Pd6In5Ga (Cmmm, No. 65) by r²SCAN => energy above hull 31 meV/atom, cohesive energy 3.84 eV/atom, states at Fermi level 0.28 per eV per atom, unenhanced Sommerfeld coefficient 8.0 mJ/(mol K²), density 10.43 g/cm³
Cs2Pu2F7 (Cmmm, No. 65) by r²SCAN => energy above hull 51 meV/atom, cohesive energy 4.83 eV/atom, states at Fermi level 0.62 per eV per atom, unenhanced Sommerfeld coefficient 16.2 mJ/(mol K²), density 6.24 g/cm³, formation energy with spin-orbit coupling -3.517 eV/atom
La6BiAs2P3 (C2/m) by r2SCAN+rVV10 => energy above hull 30 meV/atom, cohesive energy 5.43 eV/atom, states at Fermi level 0.05 per eV per atom, unenhanced Sommerfeld coefficient 1.6 mJ/(mol K²), density 6.01 g/cm³, formation energy with spin-orbit coupling -1.712 eV/atom
La2PdCu5 (Cmcm, No. 63) by r²SCAN => energy above hull 46 meV/atom, cohesive energy 4.20 eV/atom, states at Fermi level 0.52 per eV per atom, unenhanced Sommerfeld coefficient 9.76 mJ/(mol K²), density 7.90 g/cm³
VFe2Co (Fm-3m) by r²SCAN => energy above hull 43 meV/atom, cohesive energy 4.81 eV/atom, states at Fermi level 0.61 per eV per atom, unenhanced Sommerfeld coefficient 5.76 mJ/(mol K²), density 7.62 g/cm³
YTi2Rh3 (P4/mmm, No. 123) by r²SCAN => energy above hull 11 meV/atom, cohesive energy 5.79 eV/atom, states at Fermi level 0.62 per eV per atom, unenhanced Sommerfeld coefficient 8.76 mJ/(mol K²), density 8.29 g/cm³
VNi6Rh (Amm2, No. 38) by r²SCAN => energy above hull 83 meV/atom, cohesive energy 4.82 eV/atom, states at Fermi level 1.23 per eV per atom, unenhanced Sommerfeld coefficient 23.28 mJ/(mol K²), density 9.37 g/cm³
WCr4Al (F-43m, No. 216) by r²SCAN => energy above hull 229 meV/atom, cohesive energy 4.12 eV/atom, states at Fermi level 0.52 per eV per atom, unenhanced Sommerfeld coefficient 7.44 mJ/(mol K²), density 9.16 g/cm³, formation energy with spin-orbit coupling 0.140 eV/atom
Cu7Zn4Al (P-1) by r²SCAN => energy above hull 20 meV/atom, cohesive energy 3.18 eV/atom, states at Fermi level 0.26 per eV per atom, unenhanced Sommerfeld coefficient 7.3 mJ/(mol K²), density 8.23 g/cm³
La3Co3Bi (P2_1/m, No. 11) by r²SCAN => energy above hull 116 meV/atom, cohesive energy 4.34 eV/atom, states at Fermi level 0.64 per eV per atom, unenhanced Sommerfeld coefficient 10.57 mJ/(mol K²), density 7.45 g/cm³, formation energy with spin-orbit coupling -0.303 eV/atom
Hf3Zr4Fe2 (P-1) by r²SCAN => energy above hull 167 meV/atom, cohesive energy 5.62 eV/atom, states at Fermi level 0.98 per eV per atom, unenhanced Sommerfeld coefficient 20.79 mJ/(mol K²), density 9.32 g/cm³, formation energy with spin-orbit coupling 0.056 eV/atom
NaSrFe2Cl8 (C2/m, No. 12) by r2SCAN+U+rVV10 => energy above hull 95 meV/atom, states at Fermi level 0.84 per eV per atom, unenhanced Sommerfeld coefficient 23.8 mJ/(mol K²), density 2.56 g/cm³
Ag2AuTe3 (Immm, No. 71) by r²SCAN => energy above hull 76 meV/atom, cohesive energy 2.68 eV/atom, states at Fermi level 0.47 per eV per atom, unenhanced Sommerfeld coefficient 6.72 mJ/(mol K²), density 8.97 g/cm³, formation energy with spin-orbit coupling -0.023 eV/atom
ScAgZnGa (F-43m, No. 216) by r²SCAN => energy above hull 149 meV/atom, cohesive energy 3.12 eV/atom, states at Fermi level 0.37 per eV per atom, unenhanced Sommerfeld coefficient 3.48 mJ/(mol K²), density 7.08 g/cm³
Ba5Mg4Ag4 (I4/m, No. 87) by r²SCAN => energy above hull 34 meV/atom, cohesive energy 2.36 eV/atom, states at Fermi level 0.78 per eV per atom, unenhanced Sommerfeld coefficient 23.8 mJ/(mol K²), density 4.75 g/cm³
BaSrAg2In2 (P-3m1, No. 164) by r²SCAN => energy above hull 79 meV/atom, cohesive energy 2.79 eV/atom, states at Fermi level 0.66 per eV per atom, unenhanced Sommerfeld coefficient 9.36 mJ/(mol K²), density 6.06 g/cm³
La2Ru3Al (P6_3/mmc, No. 194) by r²SCAN => energy above hull 93 meV/atom, cohesive energy 5.36 eV/atom, states at Fermi level 0.73 per eV per atom, unenhanced Sommerfeld coefficient 10.26 mJ/(mol K²), density 8.73 g/cm³
ScTiCuGa (F-43m) by r²SCAN => energy above hull 80 meV/atom, cohesive energy 4.23 eV/atom, states at Fermi level 0.30 per eV per atom, unenhanced Sommerfeld coefficient 2.84 mJ/(mol K²), density 5.68 g/cm³
BaCaPt2 (P-6m2) by r²SCAN => energy above hull 65 meV/atom, cohesive energy 4.74 eV/atom, states at Fermi level 0.33 per eV per atom, unenhanced Sommerfeld coefficient 3.12 mJ/(mol K²), density 8.60 g/cm³, formation energy with spin-orbit coupling -0.813 eV/atom
InTa2S6 (P-3m1, No. 164) by r²SCAN => energy above hull 54 meV/atom, cohesive energy 4.97 eV/atom, states at Fermi level 0.27 per eV per atom, unenhanced Sommerfeld coefficient 5.85 mJ/(mol K²), density 5.65 g/cm³, formation energy with spin-orbit coupling -0.966 eV/atom
LaFe6Al6 (Immm, No. 71) by r²SCAN => energy above hull 53 meV/atom, cohesive energy 4.37 eV/atom, states at Fermi level 0.49 per eV per atom, unenhanced Sommerfeld coefficient 14.9 mJ/(mol K²), density 5.50 g/cm³
V4CoIr3 (I4/mmm, No. 139) by r²SCAN => energy above hull 84 meV/atom, cohesive energy 6.03 eV/atom, states at Fermi level 0.80 per eV per atom, unenhanced Sommerfeld coefficient 15.12 mJ/(mol K²), density 13.1 g/cm³, formation energy with spin-orbit coupling -0.436 eV/atom
LaYMn4Si4 (P4/mmm, No. 123) by r²SCAN => energy above hull 4 meV/atom, cohesive energy 4.59 eV/atom, states at Fermi level 0.53 per eV per atom, unenhanced Sommerfeld coefficient 12.5 mJ/(mol K²), density 5.26 g/cm³
ZrNi2Pt (P4/mmm) by r²SCAN => energy above hull 30 meV/atom, cohesive energy 5.85 eV/atom, states at Fermi level 0.31 per eV per atom, unenhanced Sommerfeld coefficient 2.92 mJ/(mol K²), density 11.92 g/cm³, formation energy with spin-orbit coupling -0.674 eV/atom
Sr2Ni5Cu12 (R-3m, No. 166) by r²SCAN => energy above hull 28 meV/atom, cohesive energy 3.89 eV/atom, states at Fermi level 0.44 per eV per atom, unenhanced Sommerfeld coefficient 19.9 mJ/(mol K²), density 7.90 g/cm³
MgAu12Al6 (R-3, No. 148) by r²SCAN => energy above hull 69 meV/atom, cohesive energy 3.69 eV/atom, states at Fermi level 0.28 per eV per atom, unenhanced Sommerfeld coefficient 12.5 mJ/(mol K²), density 12.76 g/cm³, formation energy with spin-orbit coupling -0.324 eV/atom
ZrTiSbAs (P-6m2, No. 187) by r²SCAN => energy above hull 7 meV/atom, cohesive energy 4.93 eV/atom, states at Fermi level 0.36 per eV per atom, unenhanced Sommerfeld coefficient 3.40 mJ/(mol K²), density 6.72 g/cm³, formation energy with spin-orbit coupling -0.988 eV/atom
CrPd14Ga (P4/mmm, No. 123) by r²SCAN => energy above hull 16 meV/atom, cohesive energy 4.14 eV/atom, states at Fermi level 1.27 per eV per atom, unenhanced Sommerfeld coefficient 47.7 mJ/(mol K²), density 11.31 g/cm³
Ba3Ta2S7 (I4/mmm, No. 139) by r2SCAN+rVV10 => energy above hull 30 meV/atom, cohesive energy 5.60 eV/atom, states at Fermi level 0.20 per eV per atom, unenhanced Sommerfeld coefficient 5.8 mJ/(mol K²), density 5.66 g/cm³, formation energy with spin-orbit coupling -1.861 eV/atom
RhPtCu (P3m1, No. 156) by r²SCAN => energy above hull 70 meV/atom, cohesive energy 5.06 eV/atom, states at Fermi level 0.92 per eV per atom, unenhanced Sommerfeld coefficient 6.51 mJ/(mol K²), density 14.58 g/cm³, formation energy with spin-orbit coupling -0.048 eV/atom
V2Pd9Ga (P4/mmm, No. 123) by r²SCAN => energy above hull 3 meV/atom, cohesive energy 4.44 eV/atom, states at Fermi level 0.57 per eV per atom, unenhanced Sommerfeld coefficient 16.2 mJ/(mol K²), density 10.73 g/cm³
V4InGaC2 (P-6m2) by r²SCAN => energy above hull 6 meV/atom, cohesive energy 5.40 eV/atom, states at Fermi level 0.61 per eV per atom, unenhanced Sommerfeld coefficient 11.44 mJ/(mol K²), density 6.84 g/cm³